DFT results

## YHfPt6 (space group No. 166)
DFT-r2SCAN results
unit cell volume (hexagonal axes, 48 atoms): 798.7 Å³

## In2AsSb (space group No. 166)
PET-OMat-S (machine-learned potential) results
unit cell volume (hexagonal axes): 314.8 Å³
number of formula units Z: 3

## ZrPdSi (space group No. 62)
DFT-r2SCAN results
unit cell volume (Z = 4): 197.0 Å³

## LiKSO4 (space group No. 82)
PBEsol+D3(BJ) results
cell volume V (14 atoms): 212.9 Å³

## NbVAu8 (space group No. 65)
DFT-PBEsol results
conventional cell volume (20 atoms): 332.1 Å³
volume per atom: 16.61 Å³

## Al2PAs (space group No. 160)
MACE-MPA-0+D3(BJ) (machine-learned potential) results
conventional cell volume (hexagonal axes): 256.2 Å³
number of formula units Z: 3

## CsAcS2 (space group P63/mmc)
DFT (LDA) results
cell volume (8 atoms): 261.1 Å³
volume per atom: 32.63 Å³

## ZnPb4SeTe4 (space group No. 44)
DFT-r2SCAN results
unit-cell volume: 831.8 Å³
number of formula units Z: 2

## CaCd2As2 (space group No. 164)
DFT-r2SCAN results
volume of the unit cell: 121.2 Å³
number of atoms in the cell: 5

## ZrTiTe4 (space group No. 10)
DFT-r2SCAN results
unit cell volume: 184.0 Å³
number of formula units Z: 1
volume per atom: 30.67 Å³

## Y5FeAg4 (space group No. 123)
DFT-HSE06 results
remark: doubtful
unit cell volume (10 atoms): 240.1 Å³

## TlDyS2 (space group No. 166)
r²SCAN+rVV10 results
unit-cell volume (hexagonal axes, 12 atoms): 307.6 Å³

## Bi3InSe6 (space group No. 6)
r²SCAN+rVV10 results
unit cell volume (Z = 1): 281.6 Å³
volume per atom: 28.16 Å³

## GdMn3B2 (space group No. 191)
DFT-r2SCAN results
volume of the unit cell (Z = 1): 74.88 Å³

## PtFe (space group R-3m)
SevenNet-l3i5 (machine-learned potential) results
unit-cell volume (hexagonal axes): 85.92 Å³
number of formula units Z: 3
volume per atom: 14.32 Å³

## Zr2B3 (space group No. 63)
PET-OMAD-S (machine-learned potential) results
cell volume V: 225.5 Å³
number of atoms in the cell: 20

## LiScO2 (space group Pnma)
DFT-PBEsol results
volume of the unit cell: 184.5 Å³
number of atoms in the cell: 16
volume per atom: 11.53 Å³

## B3 lithium chloride
SCAN+rVV10 results
unit cell volume: 158.9 Å³
number of atoms in the cell: 8

## InGa3Al2N6 (space group No. 8)
PET-OMat-S+D3(BJ) (machine-learned potential) results
unit cell volume: 282.6 Å³
number of formula units Z: 2
volume per atom: 11.77 Å³

## HoPtSi (space group No. 62)
DFT-PBE results
unit cell volume: 223.1 Å³
number of formula units Z: 4
volume per atom: 18.59 Å³

## MgCd4Se2Te3 (space group No. 119)
PET-OMAD-S (machine-learned potential) results
unit-cell volume: 625.0 Å³
number of atoms in the cell: 20
volume per atom: 31.25 Å³

## ScNaNb2O7 (space group No. 5)
PET-OMat-S (machine-learned potential) results
unit-cell volume (Z = 2): 333.8 Å³

## tetragonal inverse spinel zinc germanate
DFT-r2SCAN results
volume of the conventional unit cell (Z = 4): 292.0 Å³

## SnMgSeTe (space group No. 186)
DFT-r2SCAN results
unit-cell volume: 255.1 Å³
number of atoms in the cell: 8

## CdAt2 (space group No. 137)
r²SCAN+D4+SOC results
cell volume (Z = 2): 270.7 Å³

## Li5TaS5 (space group No. 12)
MACE-MPA-0 (machine-learned potential) results
unit cell volume (22 atoms): 405.9 Å³

## TiHf2C2N (space group P3m1)
DFT-PBEsol results
unit cell volume (6 atoms): 67.47 Å³

## c-indium oxide
r²SCAN+U results
cell volume: 1048 Å³
number of formula units Z: 16

## SrClBr (space group No. 11)
SevenNet-l3i5 (machine-learned potential) results
volume of the conventional unit cell: 205.2 Å³
number of atoms in the cell: 6

## RbLuS2 (space group No. 194)
PET-OMat-S (machine-learned potential) results
unit cell volume: 211.4 Å³
number of formula units Z: 2

## TaPtTe4 (space group No. 10)
PBE+D3(BJ) results
volume of the unit cell: 155.9 Å³
number of formula units Z: 1

## PdAg (space group No. 187)
DFT (LDA) results
cell volume (Z = 1): 30.03 Å³